Simulation summary

wurtzite AlSb; r²SCAN; volume of the conventional unit cell (Z = 2): 117.9 Å³